Computed values

Crystal & Space group & System & Theory & Remark & Result \\
\hline
cubic zinc telluride & - & antisite Te on the Zn sublattice (Te_Zn) & r²SCAN+rVV10 with HSE06 band edges & - & (-2/-1) CTL above the VBM 1.48 eV; (-2/-1) CTL below the CBM 0.84 eV \\
Ti2Sn & #194 & - & LDA & - & DOS near EF (about ±0.2 eV) 0.591 states/eV per atom \\
Sr2Au2BiP & #187 & - & r²SCAN+rVV10 & - & CIE L* 75; CIE a* -4; CIELAB yellow-blue coordinate b* 2; C*ab 4 \\
β-quartz GeO2 & P6222 & - & r2SCAN & - & electron effective mass for density of states calculations 0.40 m0; effective conduction band density of states (300 K) 6.3e+18 per cm³; energy difference between the first and second conduction bands 4.13 eV; effective mass (holes) 6.5 m0; hole density-of-states effective mass 14 m0; Nv at room temperature 1.3e+21 per cm³ \\
Sc2SeS & #194 & - & r2SCAN & - & density of states at the Fermi level 0.35 per eV per atom \\
Pm-3m HfRu(110) on F-43m SiC(110) & - & - & r²SCAN+rVV10 & this method failed a lab check: work of separation & interfacial work of separation 4.77 J m-2 \\
MgPdTeO6 & #163 & - & r2SCAN & - & mean phonon frequency ⟨ω⟩ for Mg atoms 258 1/cm; mean phonon frequency ⟨ω⟩ for Pd atoms 281 1/cm; mean phonon frequency ⟨ω⟩ for Te atoms 252 1/cm; mean phonon frequency ⟨ω⟩ for O atoms 489 1/cm \\
VCu & #123 & - & r2SCAN & - & volume 12.3 A^3/atom \\
GaSBr & C2/m & on the lattice of AlSBr & BEEF-vdW & - & computed minimum vertical band gap 2.334 eV \\
BaAgAu2Ga & I-4m2 & - & HSE06 & - & DOS near EF (about ±0.2 eV) 0.357 states/eV per atom \\
Zr5Fe4Rh & #123 & - & r2SCAN & - & mean Bader effective charge QB of Zr 1.28 e; mean Bader effective charge QB of Fe -1.22 e; mean Bader effective charge QB of Rh -1.54 e \\
Cu2ZnGeSe2S2 & #31 & F at the S position (F_S), position 2a, x/a = 0, y/b = 0.34, z/c = 0.11 & DD-RSH-CAM & - & (-1/+1) CTL above the VBM 1.13 eV; (-1/+1) CTL below the CBM 0.86 eV \\